First-principles data

Formula	Case	Functional	Remark	Defect formation energy (q = -1) [eV]
Ge–O glass (33.3 at.% Ge and 66.7 at.% O)	titanium incorporated on the germanium site, mean over sites, Fermi level at the valence band's top, against ω-Ti and Ge	r2SCAN	the same calculation in HSE06 failed its lab check; a learned potential made the glass; only 2 of 6 sites gave a value	0.02